{"compound": "YPtP (yttrium platinum phosphide)", "space_group": "P-6m2, #187", "method": "r2SCAN", "rms thermal displacement of Y atoms parallel to c at 298 K [Å]": 0.076, "root mean square atomic displacement (Y, ⊥ c, 298 K) [Å]": 0.082, "rms thermal displacement of Pt atoms parallel to c at 298 K [Å]": 0.092, "root mean square atomic displacement (Pt, ⊥ c, 298 K) [Å]": 0.072, "rms thermal displacement of P atoms parallel to c at 298 K [Å]": 0.104, "root mean square atomic displacement (P, ⊥ c, 298 K) [Å]": 0.071}
{"compound": "LaIr2O6 (lanthanum iridium oxide)", "space_group": "P-31m, #162", "method": "r2SCAN", "rms thermal displacement of La atoms parallel to c at 298 K [Å]": 0.073, "root mean square atomic displacement (La, ⊥ c, 298 K) [Å]": 0.090, "rms thermal displacement of Ir atoms parallel to c at 298 K [Å]": 0.075, "root mean square atomic displacement (Ir, ⊥ c, 298 K) [Å]": 0.064, "rms thermal displacement of O atoms parallel to c at 298 K [Å]": 0.099, "root mean square atomic displacement (O, ⊥ c, 298 K) [Å]": 0.090}
{"compound": "marcasite-type RuSb2", "space_group": "Pnnm, #58", "method": "r2SCAN", "root-mean-square displacement of ruthenium atoms along a at 298 K [Å]": 0.057, "RMS atomic displacement (Ru, b axis, 298 K) [Å]": 0.057, "rms thermal displacement of Ru atoms parallel to c at 298 K [Å]": 0.059, "root-mean-square displacement of antimony atoms along a at 298 K [Å]": 0.063, "RMS atomic displacement (Sb, b axis, 298 K) [Å]": 0.066, "rms thermal displacement of Sb atoms parallel to c at 298 K [Å]": 0.067}
{"compound": "SrCrSi4O10", "space_group": "P4/ncc", "method": "r²SCAN+U", "rms thermal displacement of Sr atoms parallel to c at 298 K [Å]": 0.090, "root mean square atomic displacement (Sr, ⊥ c, 298 K) [Å]": 0.095, "rms thermal displacement of Cr atoms parallel to c at 298 K [Å]": 0.112, "root mean square atomic displacement (Cr, ⊥ c, 298 K) [Å]": 0.069, "rms thermal displacement of Si atoms parallel to c at 298 K [Å]": 0.088, "root mean square atomic displacement (Si, ⊥ c, 298 K) [Å]": 0.074}
{"compound": "CaNiGe2 (calcium nickel germanide)", "space_group": "Cmcm, #63", "method": "r2SCAN", "root-mean-square displacement of calcium atoms along a at 298 K [Å]": 0.091, "RMS atomic displacement (Ca, b axis, 298 K) [Å]": 0.097, "rms thermal displacement of Ca atoms parallel to c at 298 K [Å]": 0.091, "root-mean-square displacement of nickel atoms along a at 298 K [Å]": 0.091, "RMS atomic displacement (Ni, b axis, 298 K) [Å]": 0.086, "rms thermal displacement of Ni atoms parallel to c at 298 K [Å]": 0.086}
{"compound": "Y6ZrO12 (yttrium zirconium oxide)", "space_group": "R-3, #148", "method": "r2SCAN", "rms thermal displacement of Y atoms parallel to c at 298 K [Å]": 0.064, "root mean square atomic displacement (Y, ⊥ c, 298 K) [Å]": 0.065, "rms thermal displacement of Zr atoms parallel to c at 298 K [Å]": 0.065, "root mean square atomic displacement (Zr, ⊥ c, 298 K) [Å]": 0.058, "rms thermal displacement of O atoms parallel to c at 298 K [Å]": 0.079, "root mean square atomic displacement (O, ⊥ c, 298 K) [Å]": 0.078}
{"compound": "rhombohedral BiFeO3", "method": "r²SCAN+U", "rms thermal displacement of Bi atoms parallel to c at 298 K [Å]": 0.078, "root mean square atomic displacement (Bi, ⊥ c, 298 K) [Å]": 0.088, "rms thermal displacement of Fe atoms parallel to c at 298 K [Å]": 0.076, "root mean square atomic displacement (Fe, ⊥ c, 298 K) [Å]": 0.073, "rms thermal displacement of O atoms parallel to c at 298 K [Å]": 0.089, "root mean square atomic displacement (O, ⊥ c, 298 K) [Å]": 0.090}
{"compound": "LaScTeO6", "space_group": "P-31c, #163", "method": "r2SCAN", "rms thermal displacement of O atoms parallel to c at 298 K [Å]": 0.093, "root mean square atomic displacement (O, ⊥ c, 298 K) [Å]": 0.089}
{"compound": "HoSeF", "space_group": "Pnma, #62", "method": "r2SCAN", "root-mean-square displacement of holmium atoms along a at 298 K [Å]": 0.099, "RMS atomic displacement (Ho, b axis, 298 K) [Å]": 0.078, "rms thermal displacement of Ho atoms parallel to c at 298 K [Å]": 0.102, "root-mean-square displacement of selenium atoms along a at 298 K [Å]": 0.090, "RMS atomic displacement (Se, b axis, 298 K) [Å]": 0.100, "rms thermal displacement of Se atoms parallel to c at 298 K [Å]": 0.106}
{"compound": "NaLiSe (sodium lithium selenide)", "space_group": "Pnma, #62", "method": "r2SCAN", "root-mean-square displacement of selenium atoms along a at 298 K [Å]": 0.103, "RMS atomic displacement (Se, b axis, 298 K) [Å]": 0.099, "rms thermal displacement of Se atoms parallel to c at 298 K [Å]": 0.108}
{"compound": "LaHfTaO6 (lanthanum hafnium tantalum oxide)", "space_group": "P-31c, #163", "method": "r2SCAN", "rms thermal displacement of La atoms parallel to c at 298 K [Å]": 0.070, "root mean square atomic displacement (La, ⊥ c, 298 K) [Å]": 0.093, "rms thermal displacement of Hf atoms parallel to c at 298 K [Å]": 0.087, "root mean square atomic displacement (Hf, ⊥ c, 298 K) [Å]": 0.064, "rms thermal displacement of Ta atoms parallel to c at 298 K [Å]": 0.080, "root mean square atomic displacement (Ta, ⊥ c, 298 K) [Å]": 0.062}
{"compound": "Sr4CoNbO8", "space_group": "Cmmm", "method": "r²SCAN+U", "root-mean-square displacement of niobium atoms along a at 298 K [Å]": 0.051, "RMS atomic displacement (Nb, b axis, 298 K) [Å]": 0.060, "rms thermal displacement of Nb atoms parallel to c at 298 K [Å]": 0.051, "root-mean-square displacement of oxygen atoms along a at 298 K [Å]": 0.083, "RMS atomic displacement (O, b axis, 298 K) [Å]": 0.078, "rms thermal displacement of O atoms parallel to c at 298 K [Å]": 0.082}
{"compound": "MgZrPt2Sb2 (magnesium zirconium platinum antimonide)", "space_group": "I-42d, #122", "method": "r2SCAN", "rms thermal displacement of Sb atoms parallel to c at 298 K [Å]": 0.069, "root mean square atomic displacement (Sb, ⊥ c, 298 K) [Å]": 0.069}
{"compound": "Zn3Al2Se6 (zinc aluminum selenide)", "space_group": "R3, #146", "method": "r2SCAN", "rms thermal displacement of Zn atoms parallel to c at 298 K [Å]": 0.119, "root mean square atomic displacement (Zn, ⊥ c, 298 K) [Å]": 0.116, "rms thermal displacement of Al atoms parallel to c at 298 K [Å]": 0.100, "root mean square atomic displacement (Al, ⊥ c, 298 K) [Å]": 0.104, "rms thermal displacement of Se atoms parallel to c at 298 K [Å]": 0.101, "root mean square atomic displacement (Se, ⊥ c, 298 K) [Å]": 0.103}
{"compound": "CuBSeS", "space_group": "Cc, #9", "method": "r2SCAN", "root-mean-square displacement of copper atoms along a at 298 K [Å]": 0.096, "RMS atomic displacement (Cu, b axis, 298 K) [Å]": 0.098, "rms thermal displacement of Cu atoms parallel to c at 298 K [Å]": 0.099, "root-mean-square displacement of boron atoms along a at 298 K [Å]": 0.078, "RMS atomic displacement (B, b axis, 298 K) [Å]": 0.079, "rms thermal displacement of B atoms parallel to c at 298 K [Å]": 0.077}
{"compound": "betaII-Li2FeSiO4", "method": "r²SCAN+U", "root-mean-square displacement of silicon atoms along a at 298 K [Å]": 0.063, "RMS atomic displacement (Si, b axis, 298 K) [Å]": 0.071, "rms thermal displacement of Si atoms parallel to c at 298 K [Å]": 0.074, "root-mean-square displacement of oxygen atoms along a at 298 K [Å]": 0.079, "RMS atomic displacement (O, b axis, 298 K) [Å]": 0.085, "rms thermal displacement of O atoms parallel to c at 298 K [Å]": 0.089}